Simulation summary

ordered Al0.75Ga0.25P [P-43m, no. 215] | PET-OMat-S (machine-learned potential) | mean atomic volume 20.9 Å³ per atom
BiI2Br [Immm, no. 71] | r²SCAN+D4 | net magnetic moment μ 0.00 μB/atom
Sn2GeSi3N8 [Pm, no. 6], (001) in-plane biaxial strain of +1.2% | SevenNet-l3i5 (machine-learned potential) | mean atomic volume 13.1 Å³ per atom
PdGeS [P213, no. 198] | HSE06 with spin-orbit coupling | calculated E_gap 0.53 eV
Ga2Ni [P-3m1, no. 164] | r2SCAN meta-GGA | electronic DOS in a window of about ±0.2 eV centered on the Fermi energy 0.403 states/eV per atom
BaKSb2O6 [Fm-3m, no. 225] | r2SCAN meta-GGA | calculated E_gap 0.00 eV
InNi2Lu2 (111) surface [Cmmm, no. 65], without spin polarization | r²SCAN+rVV10 | γ_surf 1.55 J m-2
CrB-type CaSi [Cmcm] | r2SCAN meta-GGA (remark: doubtful) | avg. Fermi velocity vF 3.572 10⁵ m/s
CrLaF6 [R-3, no. 148] | r2SCAN meta-GGA (remark: the magnetic order is undecided) | net magnetic moment μ 0.38 μB/atom
AlCuNi [P3m1, no. 156] | MACE-MPA-0 (machine-learned potential) | mean atomic volume 12.4 Å³ per atom
corundum-type In2O3 [R-3c], Sn substituting for In, 1 in 16 | r2SCAN meta-GGA | ΔE_sub 0.69 eV
NbRuRhAl [P4mm] | DFT (PBEsol) | mean atomic volume 14.3 Å³ per atom
ordered HgTe0.75Se0.25 [P-43m, no. 215] | PET-OMAD-S (machine-learned potential) | highest phonon frequency at q = 0 for the cell used in the calculation 148.7 cm^-1 | excess enthalpy over a mechanical mixture of F-43m HgTe and F-43m HgSe 6.637 meV per atom
ZrGe2O6 [P-31m, no. 162] | r²SCAN+rVV10 | mean atomic volume 10.4 Å³ per atom
Cu2LiO3 [Pmmn, no. 59] | r2SCAN meta-GGA | calculated density 5.22 g cm⁻³ | signed distance to the hull of all other phases (positive above) 28 meV per atom | cohesive energy Ec 4.06 eV atom⁻¹ | DOS at the Fermi level 0.29 per eV per atom
VMnTe2 [R-3m, no. 166], element: V | PBEsol+U+V (U and V by linear response) | maximum local magnetic moment (PBEsol+U+V) 4.56 Bohr magnetons